DFT results

[r²SCAN] LuBi2O4Cl (space group P4/mmm): ν of the strongest IR band = 272 cm-1, integrated intensity of the strongest infrared absorption band = 3924 km/mol, total IR intensity = 6597 km/mol, highest polar longitudinal optical phonon frequency = 560 cm-1
[HSE06] C substituting for Si at the Er3Si5(0001)/Si(111) interface, sheet concentration of 1.3×10¹⁴ atoms/cm² (remark: another sort of site lies lower; a coarse k-mesh; an idealized interface; the same calculation in r2SCAN failed its lab check): n-SBH shift relative to the undoped interface = 0.03 eV
[r²SCAN] SrAu2S4 (space group I41/a), at 300 K: frequency ω at which the normalized cumulative κ_L reaches 50% = 34 cm-1, frequency ω at which the normalized cumulative κ_L reaches 90% = 67 cm-1
[r²SCAN] Sr2Ca6Ni (space group Fm-3m, #225): CIELAB lightness L* = 86, CIELAB red-green coordinate a* = -3, colour coordinate b* = 7, chroma (C*_ab) = 8
[r²SCAN] Au8Ga2Si (space group C2/m, #12): average Bader volume per Au atom = 20.2 Å^3, average Bader volume per Ga atom = 12.8 Å^3, average Bader volume per Si atom = 11.0 Å^3
[RPA+ on r2SCAN's orbitals] MoS2, Na migration by the interstitial mechanism, bulk 2H, charge +1 (remark: r2SCAN's barrier changed by -0.16 eV from the smaller supercell to the larger, so it may not be converged in the cell's size; this method missed its lab check): barrier height for (0 0 1) in-plane migration = 1.18 eV
[r²SCAN] Ni5Sn7 (space group I4mm, #107): interband contribution to ε_2 at 3 eV = 18, interband contribution to ε_2 at 5 eV = 9.1
[HSE06] W5Cu (space group Cmmm, #65): average DOS within approximately ±0.2 eV of the Fermi level = 0.475 states/eV per atom
[r²SCAN] Ba7Ga(BO3)6 (space group R-3): ħω_p = 0.38 eV, rms Fermi velocity ⟨v_F²⟩^(1/2) = 0.45 ×10⁵ m/s, figure of merit ρ_0λ = 169 ×10⁻¹⁶ Ω m², min. plasma freq. = 0.30 eV, plasma frequency along the direction where it is highest = 0.41 eV, ρλ along the most favorable axis = 147 ×10⁻¹⁶ Ω m²
[r2SCAN+SOC] YScN2 (space group P4/mmm) (remark: The undoped crystal's own electrons and holes change the coefficient by 10 μV/K or more up to 10¹⁹ per cm³ at 600 K and up to 10¹⁹ at 900 K, and the second set's often at heavier doping and lower temperature too. Those values, of which some even have their sign reversed, hang on the gap, and on giving electrons and holes the same relaxation time. r2SCAN usually makes a gap too narrow. HSE06 gives these bands a gap of 0.97 eV): undoped a-axis Seebeck coefficient at room temperature = -326 uV/K, undoped a-axis Seebeck coefficient at 600 K = -172 uV/K, undoped a-axis Seebeck coefficient at 900 K = -118 uV/K, c-axis Seebeck coefficient α_c (undoped, T = 300 K) = -262 uV/K, c-axis Seebeck coefficient α_c (undoped, T = 600 K) = -156 uV/K, c-axis Seebeck coefficient α_c (undoped, T = 900 K) = -109 uV/K
[r2SCAN+U+rVV10] Na2V3Br8 (space group R-3m, #166): V quadrupolar coupling magnitude = 0.906 MHz, highest NQR transition frequency for V = 0.194 MHz
[r2SCAN+rVV10 with HSE06 band edges] trigonal SiO2(10-10) on top of CuBS2(101): band offset VBM(SiO2) − VBM(CuBS2) = -3.55 eV, band offset CBM(SiO2) − CBM(CuBS2) = 1.58 eV
[r²SCAN] CaY2Sc (space group P4/mmm, #123): resistivity × MFP, worst axis = 68.4 ×10⁻¹⁶ Ω m²
[r2SCAN+U] Tl3MnV2F9 (space group P-3m1, #164): V_zz(Mn) = -0.079 ×10²¹ V/m², η_Q(Mn) = 0.00, Mn quadrupolar coupling magnitude = 0.629 MHz, highest NQR transition frequency for Mn = 0.189 MHz, V_zz(V) = 0.016 ×10²¹ V/m², η_Q(V) = 0.00
[r²SCAN] non-crystalline Zr0.1667Si0.1667O0.6667, As atom occupying a Si site, site average, Fermi energy at the valence band edge, referenced to orthorhombic black As and elemental Si (remark: the same calculation in HSE06 failed its lab check; a learned potential made the glass): defect formation enthalpy in charge state +1 = 3.41 eV, defect formation enthalpy in charge state 0 = 6.39 eV, defect formation enthalpy in charge state -1 = 7.67 eV
[r²SCAN] Ta3Ga on amorphous HfO2 (remark: a learned potential made the glass; this method failed a lab check: effective work function on HfO₂): effective work function = 3.899 eV